First-principles data

1. Cs2NaCeI6 [Fm-3m, #225]: r2SCAN+U unit-cell volume (Z = 4) 1938 Å³